- Ag2P (space group P6/mmm): PBE+D3(BJ) (remark: doubtful: the cell is unstable against strain in DFT) C11 117.7 GPa, C12 135.7 GPa, C13 48.51 GPa, C33 207.0 GPa, C44 -10.29 GPa
- MoTiN (space group R3m): PET-OMat-S (machine-learned potential) C11 344.3 GPa, C12 125.0 GPa, C13 165.6 GPa, C33 340.7 GPa, C44 -30.09 GPa